Computed values

LDA gives HfIr6Ga (Fm-3m, No. 225) a TD-DFT optical penetration depth δ_p at λ = 30.4 nm of 11.0 nm, a TD-DFT optical penetration depth δ_p at λ = 58.4 nm of 4.6 nm, a TDDFT reflectance at 30.4 nm of 2.44 % and a TDDFT reflectance at 58.4 nm of 27.8 %.
LDA gives matlockite-type BaHCl a TD-DFT optical penetration depth δ_p at λ = 30.4 nm of 88.1 nm, a TD-DFT optical penetration depth δ_p at λ = 58.4 nm of 6.7 nm, a TDDFT reflectance at 30.4 nm of 0.56 %, a TDDFT reflectance at 58.4 nm of 15.2 % and an optical penetration depth at 30.4 nm divided by that at 58.4 nm of 13.1.